Formula, Case, Functional, Remark, "Electron barrier change due to interface doping, ΦBn(doped) − ΦBn(clean) [eV]"
interfacial Ge_Si in the C49-TiSi2(021)/Si(110) contact, 1.19·10¹⁴ at./cm², r2SCAN, an idealized interface; this method failed its lab check, -0.01
"H as an interstitial at the interface of CoSi2(111) on Si(111), type A", 0.65×10¹⁴ per cm², r2SCAN, an idealized interface; this method failed its lab check, -0.01